First-principles data

InCo$_{2}$Mn (Fm$\bar{3}$m) by HSE (remark: other calculations of this phase find no net moment) => net magnetic moment 7.75 μB/formula unit
molybdenum(III) chloride (P$\bar{6}$2m) by r2SCAN+rVV10 => net magnetic moment 0.00 μB/formula unit
MnNaCs$_{2}$F$_{6}$ (Fm$\bar{3}$m) by r²SCAN (remark: another spin order may be lower) => net magnetic moment 4.0 μB/formula unit
Ir$_{2}$FeCr (P2/m) by LDA => net magnetic moment 0.00 μB/formula unit
CuNbN2 (R-3m) by r²SCAN => net magnetic moment 0.00 μB/formula unit
La2FeAlO6 (P4/mmm) by GGA-PBE (remark: another spin order may be lower) => net magnetic moment 2.38 μB/formula unit
NaSn$_{2}$P$_{3}$O$_{12}$ (R$\bar{3}$) by r²SCAN => net magnetic moment 0.00 μB/formula unit
InRhRuHf (F$\bar{4}$3m) by r²SCAN => net magnetic moment 0.00 μB/formula unit